Calculated properties

r2SCAN gives TlV3O8 [#11] a convex hull distance ΔE_hull of 0.0 meV/atom, a cohesive energy of the solid of 5.57 eV atom⁻¹, a density of 4.92 g/cm3 and a formation enthalpy with spin-orbit coupling of -2.321 eV atom⁻¹.

r2SCAN gives Ag3BiF6 [P21/c] a convex hull distance ΔE_hull of 55 meV/atom, a cohesive energy of the solid of 3.31 eV atom⁻¹, a density of 6.74 g/cm3 and a formation enthalpy with spin-orbit coupling of -1.629 eV atom⁻¹.

r2SCAN+rVV10 predicts that BaCa3I8 [R-3m] has a convex hull distance ΔE_hull of 43 meV/atom, a cohesive energy of the solid of 3.57 eV atom⁻¹, a density of 4.07 g/cm3 and a formation enthalpy with spin-orbit coupling of -1.849 eV atom⁻¹.

r2SCAN+rVV10 predicts that AgPdCl3 [#12] has a convex hull distance ΔE_hull of 34 meV/atom, a cohesive energy of the solid of 2.97 eV atom⁻¹ and a density of 4.83 g/cm3.

r2SCAN+rVV10 gives Rb2Hg3S4 [#72] a convex hull distance ΔE_hull of 0.0 meV/atom, a cohesive energy of the solid of 2.51 eV atom⁻¹, a density of 6.10 g/cm3 and a formation enthalpy with spin-orbit coupling of -0.721 eV atom⁻¹.

r2SCAN+rVV10 gives Na2Ag2PaTe4 [#12] a convex hull distance ΔE_hull of 7 meV/atom, a cohesive energy of the solid of 3.63 eV atom⁻¹, a density of 6.42 g/cm3 and a formation enthalpy with spin-orbit coupling of -0.794 eV atom⁻¹.

r2SCAN+U predicts that VOF [P21] has a convex hull distance ΔE_hull of 6 meV/atom and a density of 4.33 g/cm3. Experiment gives VOF (rutile, P42/mnm) a density of 4.41 g/cm³ (X-ray density, X-ray cell).

r2SCAN+rVV10 predicts that Na5AuSe12 [#4] has a convex hull distance ΔE_hull of 0.0 meV/atom, a cohesive energy of the solid of 2.92 eV atom⁻¹, a density of 4.47 g/cm3 and a formation enthalpy with spin-orbit coupling of -0.589 eV atom⁻¹.

r2SCAN+U gives Mg2MnSnO6 [#146] a convex hull distance ΔE_hull of 63 meV/atom, a density of 5.14 g/cm3 and a formation enthalpy with spin-orbit coupling of -2.344 eV atom⁻¹.

r2SCAN+rVV10 gives K3PS3 [#198] a convex hull distance ΔE_hull of 15 meV/atom, a cohesive energy of the solid of 3.36 eV atom⁻¹ and a density of 2.06 g/cm3.

r2SCAN predicts that K3(B12H12)I [#166] has a convex hull distance ΔE_hull of 6 meV/atom, a cohesive energy of the solid of 4.29 eV atom⁻¹, a density of 1.91 g/cm3 and a formation enthalpy with spin-orbit coupling of -0.495 eV atom⁻¹.

r2SCAN gives Al6Am4O12Te [#217] a convex hull distance ΔE_hull of 1 meV/atom, a cohesive energy of the solid of 5.97 eV atom⁻¹, a density of 5.89 g/cm3 and a formation enthalpy with spin-orbit coupling of -3.026 eV atom⁻¹.

r2SCAN predicts that CdAl2TeO6 [#15] has a convex hull distance ΔE_hull of 78 meV/atom, a cohesive energy of the solid of 4.95 eV atom⁻¹, a density of 5.10 g/cm3 and a formation enthalpy with spin-orbit coupling of -2.189 eV atom⁻¹.

r2SCAN+rVV10 gives K2CaCu2Cl6 [#12] a convex hull distance ΔE_hull of 54 meV/atom, a cohesive energy of the solid of 3.63 eV atom⁻¹ and a density of 2.66 g/cm3.

r2SCAN gives LiP [#14] a convex hull distance ΔE_hull of 0.0 meV/atom, a cohesive energy of the solid of 3.09 eV atom⁻¹ and a density of 2.01 g/cm3. In the lab, it shows a density of 2.022 g/cm³ (LiAs type, single crystal, X-ray density, X-ray diffraction).

r2SCAN+U predicts that CaLa2CoO6 [#2] has a convex hull distance ΔE_hull of 43 meV/atom and a density of 6.13 g/cm3.

r2SCAN+rVV10 predicts that RbCuScBr6 [P1] has a convex hull distance ΔE_hull of 52 meV/atom, a cohesive energy of the solid of 3.43 eV atom⁻¹ and a density of 3.95 g/cm3.

r2SCAN gives LaYV2O8 [#119] a convex hull distance ΔE_hull of 18 meV/atom, a cohesive energy of the solid of 6.62 eV atom⁻¹ and a density of 4.44 g/cm3.

r2SCAN+rVV10 gives KGdBeSe3 [Cmcm] a convex hull distance ΔE_hull of 62 meV/atom, a cohesive energy of the solid of 4.47 eV atom⁻¹ and a density of 4.68 g/cm3.

r2SCAN+rVV10 predicts that C10H8CdClN3O2 [#2] has a convex hull distance ΔE_hull of 212 meV/atom, a cohesive energy of the solid of 5.00 eV atom⁻¹ and a density of 2.13 g/cm3.

r2SCAN predicts that Zr2OsPdSb2 [#122] has a convex hull distance ΔE_hull of 0.0 meV/atom, a cohesive energy of the solid of 5.60 eV atom⁻¹, a density of 9.38 g/cm3 and a formation enthalpy with spin-orbit coupling of -0.814 eV atom⁻¹.

r2SCAN gives CrPaO5 [#5] a convex hull distance ΔE_hull of 146 meV/atom, a cohesive energy of the solid of 6.17 eV atom⁻¹, a density of 6.74 g/cm3 and a formation enthalpy with spin-orbit coupling of -2.752 eV atom⁻¹.

r2SCAN+rVV10 predicts that CeYBr3 [#12] has a convex hull distance ΔE_hull of 36 meV/atom, a cohesive energy of the solid of 4.37 eV atom⁻¹ and a density of 4.96 g/cm3.

r2SCAN+U predicts that Na2Sc2VO6 [#12] has a convex hull distance ΔE_hull of 81 meV/atom and a density of 3.49 g/cm3.

r2SCAN gives Ba3HfNb4O15 [#100] a convex hull distance ΔE_hull of 25 meV/atom, a cohesive energy of the solid of 6.73 eV atom⁻¹, a density of 6.14 g/cm3 and a formation enthalpy with spin-orbit coupling of -3.216 eV atom⁻¹.

r2SCAN gives Gd2Cu2O2TeSe [P4mm] a convex hull distance ΔE_hull of 49 meV/atom, a cohesive energy of the solid of 5.35 eV atom⁻¹, a density of 7.92 g/cm3 and a formation enthalpy with spin-orbit coupling of -2.060 eV atom⁻¹.

r2SCAN+rVV10 gives Ca2AsCl [#15] a convex hull distance ΔE_hull of 10 meV/atom, a cohesive energy of the solid of 4.17 eV atom⁻¹ and a density of 3.06 g/cm3.

r2SCAN+rVV10 predicts that Fr2YbI4 [#139] has a convex hull distance ΔE_hull of 12 meV/atom, a density of 5.29 g/cm3 and a formation enthalpy with spin-orbit coupling of -1.707 eV atom⁻¹.

r2SCAN+rVV10 gives Ba5In2P6 [#55] a convex hull distance ΔE_hull of 17 meV/atom, a cohesive energy of the solid of 3.99 eV atom⁻¹ and a density of 4.71 g/cm3.

r2SCAN gives Tl2ZnSnF6 [#148] a convex hull distance ΔE_hull of 71 meV/atom, a cohesive energy of the solid of 3.64 eV atom⁻¹, a density of 7.03 g/cm3 and a formation enthalpy with spin-orbit coupling of -2.179 eV atom⁻¹.

r2SCAN+rVV10 predicts that Mg2AuGaSe4 [#121] has a convex hull distance ΔE_hull of 77 meV/atom, a cohesive energy of the solid of 3.55 eV atom⁻¹, a density of 5.24 g/cm3 and a formation enthalpy with spin-orbit coupling of -0.884 eV atom⁻¹.

r2SCAN+rVV10 predicts that Rb4SrU3S12 [#229] has a convex hull distance ΔE_hull of 76 meV/atom, a cohesive energy of the solid of 4.54 eV atom⁻¹, a density of 4.43 g/cm3 and a formation enthalpy with spin-orbit coupling of -1.549 eV atom⁻¹.